DFT results

- CuN3 (I41/amd): r2SCAN+rVV10 total spin moment 0.00 μB/formula unit
- tetragonal Al₄Fe₅ (I4/mmm): DFT (r2SCAN) net moment 12.43 μB/formula unit
- monoclinic NiLiCs₂F₆ (C2/m): r2SCAN+U magnetic moment 1.0 μB per formula unit
- tetragonal Co₂YbSi₂ (I4/mmm): DFT (r2SCAN) (remark: the magnetic order is undecided) magnetic moment 0.33 μB/formula unit
- Cr2S2ICl (Pmm2): r2SCAN+rVV10 (remark: the magnetic order is undecided) magnetic moment 6.0 μB per formula unit
- hexagonal FeSi₂ (P6/mmm): TM (remark: another spin order may be lower) magnetic moment 2.50 μB per formula unit
- orthorhombic Ni₂ZrY (Amm2): DFT-PBEsol net moment per formula unit 0.00 μB
- orthorhombic CoVSi (Pnma): DFT-PBE magnetic moment 0.00 μB/formula unit
- CaHf2O5 (Cmcm): DFT (r2SCAN) magnetic moment 0.00 μB per formula unit
- CsCu3Te3 (Pm-3n): r2SCAN+rVV10 magnetic moment per formula unit 0.00 μB
- tetragonal Ni₃Zn₄HgMg₂₄O₃₂ (I4/mmm): r2SCAN+U (remark: the magnetic order is undecided) total spin moment per formula unit 2.00 μB
- rhombohedral AlFeBiLaO₆ (R3): DFT-PBEsol (remark: not the ground state) magnetic moment 5.0 μB/formula unit
- HfVGa (Imma): r2SCAN+rVV10 total magnetic moment 0.28 μB per formula unit
- hexagonal Al₂Pd₃Sr (P6/mmm): DFT (r2SCAN) magnetic moment 0.00 μB/formula unit
- monoclinic BiTeO₄ (Cc): HSE06+D3 magnetic moment 0.00 μB per formula unit
- hexagonal Sn₂Cr (P6₂22): DFT-PBEsol (remark: another spin order may be lower) total magnetic moment 2.42 μB/formula unit
- triclinic Tc₂Ta₅Y₁₅Ce₂O₄₂ (P1): DFT (r2SCAN) (remark: the magnetic order is undecided) net moment per formula unit 8.00 μB
- triclinic TiHf₂O₅ (P1): r2SCAN+U magnetic moment per formula unit 2.0 μB
- tetragonal MoNbSr₂O₆ (P4/mbm): DFT (r2SCAN) magnetic moment 0.00 μB/formula unit
- rhombohedral Sr₃YB₃O₉ (R3̄): hybrid DFT (HSE06) net moment m per formula unit 0.00 μB
- orthorhombic AlFeNb (Amm2): DFT (r2SCAN) magnetic moment 0.97 μB per formula unit
- orthorhombic RuCu₂O₄ (Imm2): DFT (r2SCAN) total spin moment per formula unit 0.88 μB
- hexagonal Sc₂RbCsI₆ (P6₃/mmc): r2SCAN+rVV10 magnetic moment 0.00 μB/formula unit
- monoclinic Sc₂SeS₂ (C2/m): DFT (r2SCAN) net moment 0.00 μB/formula unit
- tetragonal InPd₂Hf₂ (P4₂/mnm): DFT-PBE net moment m per formula unit 0.00 μB
- HoPdBi (F-43m): PBEsol+SOC (remark: other calculations of this phase find no net moment) magnetic moment per formula unit 3.61 μB
- orthorhombic Ni₄ThSi (Cmmm): DFT (r2SCAN) magnetic moment per formula unit 0.00 μB
- tetragonal RhCaGe (P4/nmm): DFT (r2SCAN) magnetic moment 0.00 μB/formula unit
- orthorhombic Sn₂Ag₃Co₃ (Pmm2): DFT-PBE (remark: another spin order may be lower) net magnetic moment 4.50 μB/formula unit
- monoclinic Cr₃Te₄: r2SCAN+rVV10 total magnetic moment 10.00 μB per formula unit
- monoclinic AlCuTeSe (Cc): r2SCAN+rVV10 total spin moment 0.00 μB per formula unit
- tetragonal SrTiO3 (I4/mcm): hybrid DFT (HSE06) total spin moment 0.00 μB per formula unit